DFT results

Calculations on AuZnBi (R-3m) with r2SCAN+rVV10 yield a nearest-neighbour bond length d(Au–Zn) of 2.56 Å and a nearest-neighbour bond length d(Au–Bi) of 2.86 Å.